Calculated properties

A vacancy of Sc next to interstitial H in cubic Sc2O3 in Ia-3 was studied in HSE (remark: the host may rearrange around v_Sc–H_i(+1)), where its transition level above valence band (+1/0) equals 1.47 eV and its transition level below conduction band (+1/0) equals 4.23 eV. A self-trapped electron polaron in InSbSe in Cm was studied in r2SCAN+rVV10 (remark: no self-trapped carrier was found), where its trapping energy equals 0.00 eV.